cubic Sn3ZnO4 (Pm-3m) | RPBE | unit cell volume 128.3 Å³ | number of formula units Z 1 | volume per atom 16.04 Å³
AlN (P42/mnm) | GGA-PBEsol | unit cell volume 87.10 Å³ | number of formula units Z 4
α-hafnium | GGA-PBE | unit cell volume (2 atoms) 45.21 Å³ | volume per atom 22.60 Å³
ZrV4N5 (R-3m) | GGA-PBE | unit cell volume (hexagonal axes, Z = 3) 282.0 Å³
orthorhombic NbSe2F (Amm2) | GGA-PBEsol | unit cell volume 422.8 Å³ | number of formula units Z 4
trigonal Cd4Hg2SSe5 (P3m1) | r²SCAN | unit cell volume (Z = 1) 342.0 Å³ | volume per atom 28.50 Å³
cubic xenon (Xe) (Im-3m) | HSE06+D3 (remark: doubtful: the cell may not be fully relaxed) | unit cell volume 145.6 Å³ | number of atoms in the cell 2
monoclinic Na2Pu2O7 (P2_1/m) | r2SCAN+U | unit cell volume 312.0 Å³ | number of atoms in the cell 22 | volume per atom 14.18 Å³